Calculated properties

When TiBrCl (#70) is calculated with DFT (LDA) (remark: another spin order may be lower), the magnetic moment is 2.00 μB/formula unit.
We ran r²SCAN+rVV10 on Pd3Se3SCl2 (#8) and found that its M_tot per f.u. is 0.00 μB.
We ran DFT-r2SCAN on Au6IBr3 (Cmcm) and found that its total spin moment is 0.00 μB/formula unit.
When Ba3La2Sb4 (#62) is calculated with DFT-r2SCAN, the total spin moment is 0.00 μB/formula unit.
We ran DFT-r2SCAN on Sc2ZrCo (#62) and found that its M_tot per f.u. is 0.00 μB.
When Fe3Al2Si4 (Cmcm) is calculated with DFT-r2SCAN, the total magnetic moment is 0.00 μB/formula unit.
We ran DFT-r2SCAN on YHf3O3N3 (#148) and found that its total spin moment is 0.00 μB per formula unit.
When FeRh3Ni3 (#107) is calculated with SCAN+rVV10 (remark: another spin order may be lower), the magnetic moment is 6.22 μB per formula unit.
We ran rev-vdW-DF2 on CrPtS4 (#10) (remark: another spin order may be lower) and found that its M_tot per f.u. is 2.38 μB.
When V2Se3Te (#160) is calculated with optB88-vdW (remark: another spin order may be lower), the net magnetic moment is 1.82 μB/formula unit.
When β-Sr2CrO4 (#33) is calculated with r²SCAN+U (remark: the magnetic order is undecided), the magnetic moment is 0.00 μB/formula unit.
When KLaNi4As4 (#123) is calculated with DFT-r2SCAN, the total spin moment is 0.00 μB/formula unit.
When LiAl2SbTe2 (Cmc21) is calculated with r²SCAN+rVV10, the net magnetic moment is 0.00 μB/formula unit.
We ran DFT-r2SCAN on Sc6Rh4Sn (#187) and found that its magnetic moment per formula unit is 0.00 μB.
We ran DFT-r2SCAN on ScSBr (#131) and found that its total magnetic moment is 0.00 μB per formula unit.
We ran r²SCAN+rVV10 on CuCoIn2Se5 (#1) (remark: the magnetic order is undecided) and found that its net magnetisation is 0.05 μB per formula unit.
When BaSrAu2As2 (Pmma) is calculated with r²SCAN+rVV10, the magnetic moment is 0.00 μB/formula unit.
We ran DFT-r2SCAN on Ba2CaSbO5F (I4mm) and found that its magnetic moment per formula unit is 0.00 μB.
When Co5NiGe4 (#6) is calculated with BEEF-vdW (remark: another spin order may be lower), the magnetic moment is 2.42 μB/formula unit.
When Rb2Pd3Te4 (#69) is calculated with DFT-HSE06, the total spin moment per formula unit is 0.00 μB.
When Ni2H (#164) is calculated with MVS (remark: other calculations of this phase find no net moment), the total magnetic moment is 1.06 μB per formula unit.
We ran r²SCAN+rVV10 on CsLaTe2 (#166) and found that its net magnetisation is 0.00 μB per formula unit.
We ran OFR2 on C14 zirconium dialuminide (#194) and found that its magnetic moment per formula unit is 0.00 μB.
When Cs4Co3NiF12 (#139) is calculated with PBE+U (remark: another spin order may be lower), the magnetic moment is 1.0 μB/formula unit.